Simulation summary

Compound; Space group; Method; Result
Cd4S3Se; P-43m; SCAN; "unit-cell volume 207.7 Å³; number of atoms in the cell 8"
AlB2P2Sb; P3m1; r²SCANh; "cell volume V 100.3 Å³; number of formula units Z 1"
YPd6Ga; P4/mmm; r2SCAN; "unit cell volume 127.5 Å³; number of atoms in the cell 8"
BaCO3; P41212; r2SCAN; unit cell volume (Z = 4) 300.4 Å³
RbCN; Pmmn; PET-MAD-S 1.6+D3(BJ) (machine-learned potential); volume of the conventional unit cell (Z = 2) 154.0 Å³
CuFe2Zr3; P4/mmm; EAM (force field); unit cell volume (6 atoms) 94.94 Å³
dehydroxylated pyrophyllite (Al2O11Si4); P-1; r²SCAN+rVV10; "unit cell volume (17 atoms) 217.1 Å³; volume per atom 12.77 Å³"
iridium monosilicide; P213; PET-MAD-S 1.6 (machine-learned potential); cell volume (Z = 4) 106.7 Å³
KNaSb(AsF6)F4; P1; r²SCAN+rVV10; "volume of the conventional unit cell 422.8 Å³; number of formula units Z 2"
CaTeF6; Fm-3m; HSE06; "unit cell volume 651.3 Å³; number of formula units Z 4; volume per atom 20.35 Å³"
cubic KCdF3; Pm-3m; PET-MAD-S 1.6 (machine-learned potential); unit cell volume (Z = 1) 83.79 Å³
TaRuSb; F-43m; PBEsol; volume of the unit cell (Z = 4) 229.7 Å³
SbInF6; R-3; PBEsol; unit cell volume (hexagonal axes, 24 atoms) 428.0 Å³
Li3TeF; Pm-3m; r2SCAN; conventional cell volume (Z = 1) 72.86 Å³
CdMgS4Zn2; P-42m; mBEEF; "volume of the conventional unit cell 174.8 Å³; number of formula units Z 1"
Ga5N6Y; Cm; GFN1-xTB (tight binding); "cell volume 305.9 Å³; number of atoms in the cell 24"
Sc4IrCu2Zn; R-3m; HSE06; "unit-cell volume (hexagonal axes, Z = 3) 420.9 Å³; volume per atom 17.54 Å³"
Cd3MgSe5TeZn2; Cm; PBEsol; "volume of the unit cell 643.5 Å³; number of atoms in the cell 24"
La2MgO2Se2; P-4m2; HSE06; cell volume (Z = 1) 152.5 Å³
C2HfLa2; P-3m1; r²SCAN+rVV10; unit-cell volume (5 atoms) 103.1 Å³
Ba3CdCrO6; R-3c; PBE+U; "unit cell volume (hexagonal axes) 1066 Å³; number of atoms in the cell 66"
AlRu3Sb4; Pm; r²SCAN+rVV10; "unit-cell volume (32 atoms) 622.1 Å³; volume per atom 19.44 Å³"
BaLi2MnO8V2; P-3; r²SCAN+U; volume of the conventional unit cell (Z = 1) 174.6 Å³
Pd4Zn2AgSn; P4/mmm; PET-OMAD-S (machine-learned potential); "unit cell volume 121.1 Å³; number of atoms in the cell 8"
C5Nb4; I4/m; PET-OMat-S (machine-learned potential); volume of the unit cell (Z = 2) 220.9 Å³
AlGaN2; P3m1; PBE; "unit cell volume (8 atoms) 89.71 Å³; volume per atom 11.21 Å³"
FeLaNSn; P4/nmm; MACE-MPA-0 (machine-learned potential); "unit cell volume (8 atoms) 143.3 Å³; volume per atom 17.92 Å³"
CaGaPd4Sn2; R-3m; r2SCAN; "unit cell volume (hexagonal axes) 455.3 Å³; number of formula units Z 3"
Ti2CoSi; F-43m; PBEsol; unit cell volume (Z = 4) 210.1 Å³
Si7Sn; R3m; r2SCAN; "conventional cell volume (hexagonal axes) 523.0 Å³; number of formula units Z 3"
alpha-dipotassium carbonate; P63/mmc; SevenNet-0+D3(BJ) (machine-learned potential); "unit-cell volume (12 atoms) 198.2 Å³; volume per atom 16.51 Å³"
Al3Bi2GaSb2; Fmm2; CAM-B3LYP+SOC; "cell volume 972.9 Å³; number of formula units Z 4"